DFT results

- PbZr2O2 (lead zirconium oxide) in I4/mmm: r2SCAN+rVV10 net magnetic moment 0.00 μB per formula unit
- intermetallic ScV4Mn5 in P4/mmm: r²SCAN net magnetic moment 4.77 μB per formula unit
- CsRbO (cesium rubidium oxide) in P4/nmm: r2SCAN+rVV10 net magnetic moment 0.00 μB per formula unit
- Tl2VF5 (thallium vanadium fluoride) in Cmcm: PBE+U net magnetic moment 0.00 μB per formula unit
- PtGeS in P21/m: r²SCAN net magnetic moment 0.00 μB per formula unit
- intermetallic Co5Ni2Rh2 in P-1: r²SCAN net magnetic moment 12.9 μB per formula unit
- intermetallic ScPtCo4 in F-43m: GGA-PBEsol (remark: another spin order may be lower) net magnetic moment 6.27 μB per formula unit
- RbMgTiBr6 in C2/c: r2SCAN+U+rVV10 net magnetic moment 1.00 μB per formula unit
- Mn4FeRu3Ni4In4 in P-43m: AM05 (remark: another spin order may be lower) net magnetic moment 17.53 μB per formula unit
- MgPdAu4 in C2/m: r²SCAN net magnetic moment 0.00 μB per formula unit
- L12 PdCo3: v2-sregTM net magnetic moment 5.67 μB per formula unit
- Ti2AuZnSb3 (titanium gold zinc antimonide) in P4/mbm: r2SCAN+rVV10 net magnetic moment 0.00 μB per formula unit